Computed values

According to r2SCAN+rVV10, HfAuBa₂Te₅ (Cmc2₁, no. 36) has a barycentre of the filled part of the Te 5s band referenced to the Fermi energy of -10.78 eV, a Te 5p orbital occupancy per atom of 4.8 and a barycentre of the filled part of the Te 5p band referenced to the Fermi energy of -2.27 eV. According to M05-2X, Se5S3 (P1) (at 4 GPa) has a calculated lowest direct band-gap energy E_dir of 4.582 eV. According to r2SCAN+rVV10, MoP (10-10) [P-6m2] on top of MgS (100) [Fm-3m] (remark: this method failed a lab check: work of separation) has a work of interfacial separation of 0.48 J/m2. At the HSE06 + spin-orbit coupling level, holes in BaAl2Te2Se2 (Cccm) shows a Seebeck coefficient S at T = 300 K and doping concentration 1e+18 cm⁻³ of 512 uV/K, a Seebeck coefficient S at T = 300 K and doping concentration 1e+19 cm⁻³ of 316 uV/K, a Seebeck coefficient S at T = 300 K and doping concentration 1e+20 cm⁻³ of 138 uV/K and a Seebeck coefficient S at T = 300 K and doping concentration 1e+21 cm⁻³ of 30 uV/K. At the DFT-r2SCAN level, BiSnSc₄N (Cmcm, no. 63) shows an average Sc Bader charge of 1.48 e, an average Sn Bader charge of -2.09 e, an average Bi Bader charge of -1.83 e and an average N Bader charge of -2.02 e. According to r2SCAN+U, Ir₂EuB₂ (Fddd, no. 70) has a mean atomic spin moment of europium including its induced spin density of 7.02 μ_B. At the DFT-PBEsol level, Se_Ga in wolframite-type gallium tantalate (substituted fraction x = 1/4) shows a M_tot per cell of 1 μ_B. According to DFT-PBEsol, cubic Y2O3 (Ia-3) has a lowest zone-center optical phonon frequency (negative if imaginary) of 108.0 cm-1.